Simulation summary

Crystal	Symmetry	Method	Result
K2U2ZrS6	C2/m	r²SCAN+rVV10	magnitude of ms(U) with SOC 2.23 μB; magnitude of ms(Zr) with SOC 0.27 μB; total ms (with SOC) 5.77 μB per formula unit
BaCoTeO6	C2	r²SCAN+U	magnitude of ms(Co) with SOC 0.96 μB